1. monoclinic Ag<sub>5</sub>Au<sub>2</sub> (space group C2/c): r2SCAN, harmonic first phonon band gap edge ratio from r2SCAN (upper/lower, 1 when there is no gap) 1, zero-point vibrational energy (ZPVE) from the r2SCAN meta-GGA 18.6 meV/atom, r2SCAN vibrational entropy at 298 K 315.7 J/(mol K)
2. monoclinic Ga<sub>2</sub>Si<sub>2</sub>O<sub>7</sub> (space group C2/c): r2SCAN, harmonic first phonon band gap edge ratio from r2SCAN (upper/lower, 1 when there is no gap) 1.06, zero-point vibrational energy (ZPVE) from the r2SCAN meta-GGA 90.7 meV/atom, r2SCAN vibrational entropy at 298 K 163 J/(mol K)